DFT results

As1 Sc3 Se2 (Immm, No. 71) by r²SCAN -> unit-cell volume 245.6 Å³, number of formula units Z 2, volume per atom 20.47 Å³
RbRhTe2 (R-3m) by SevenNet-0 (machine-learned potential) -> unit-cell volume (hexagonal axes, Z = 3) 365.9 Å³
Al2 Ru1 W1 (P4/mmm, No. 123) by LDA -> unit-cell volume 56.26 Å³, number of formula units Z 1, volume per atom 14.06 Å³
purple plague (AuAl₂) by GGA-PBE -> unit-cell volume (12 atoms) 222.3 Å³, volume per atom 18.52 Å³
Ag1 Al3 (P4/mmm, No. 123) by LDA -> unit-cell volume (4 atoms) 63.17 Å³
PtAu (R-3m) by EAM (force field) -> unit-cell volume (hexagonal axes, Z = 3) 95.73 Å³, volume per atom 15.96 Å³
Mg3 Pd8 Pt1 (R-3m, No. 166) by GGA-PBEsol -> unit-cell volume (hexagonal axes) 600.4 Å³, number of atoms in the cell 36, volume per atom 16.68 Å³
Gd1 Na1 S1 Te1 (R3m, No. 160) by r²SCAN+rVV10 -> unit-cell volume (hexagonal axes, 12 atoms) 323.3 Å³
wurtzite GeC (P63mc) by GFN1-xTB (tight binding) -> unit-cell volume (Z = 2) 49.71 Å³, volume per atom 12.43 Å³
Pb1 Pd2 Sc2 (P4/mbm, No. 127) by SevenNet-0 (machine-learned potential) -> unit-cell volume (Z = 2) 201.0 Å³
Nb1 O4 W1 (P-6m2, No. 187) by PBE+D3(BJ) -> unit-cell volume 71.38 Å³, number of atoms in the cell 6, volume per atom 11.90 Å³
C10H12N2 (P21/c) by PET-OMat-S+D3(BJ) (machine-learned potential) (remark: doubtful: it relaxed to a cell whose proportions differ from the given one's by over 8%) -> unit-cell volume 443.2 Å³, number of formula units Z 2
B6 P1 (R-3m, No. 166) by WC -> unit-cell volume (hexagonal axes, 42 atoms) 364.3 Å³
YGaF6 (P-31c) by GGA-PBE -> unit-cell volume 234.2 Å³, number of atoms in the cell 16, volume per atom 14.64 Å³
B2 ZnY (Pm-3m) by GGA-PBE -> unit-cell volume 45.80 Å³, number of formula units Z 1
As4 Be1 Ge2 Zn1 (I-4, No. 82) by SevenNet-l3i5 (machine-learned potential) -> unit-cell volume (Z = 2) 349.8 Å³
As1 Ni1 Pt5 (P4/mmm, No. 123) by r²SCAN -> unit-cell volume (7 atoms) 108.6 Å³
Y3Ge2F (P-4m2) by GGA-PBEsol -> unit-cell volume (6 atoms) 138.3 Å³, volume per atom 23.04 Å³
Li5AuO4 (C2/m) by r²SCAN -> unit-cell volume 203.4 Å³, number of formula units Z 2, volume per atom 10.17 Å³
Eu1 Nd1 Ni4 (F-43m, No. 216) by r²SCAN -> unit-cell volume (Z = 4) 377.8 Å³
C2 Hg1 N2 (I-42d, No. 122) by r²SCAN+rVV10 -> unit-cell volume 784.0 Å³, number of formula units Z 8
Ba2CaMgC4O12 (Pm) by r²SCAN -> unit-cell volume 254.5 Å³, number of formula units Z 1, volume per atom 12.73 Å³
Mg1 P3 Sb1 Si2 Zn1 (P1, No. 1) by N12 -> unit-cell volume 168.4 Å³, number of formula units Z 1
Ba2 La1 O6 Ta1 (P2₁/c, No. 14) by r²SCAN -> unit-cell volume 323.8 Å³, number of atoms in the cell 20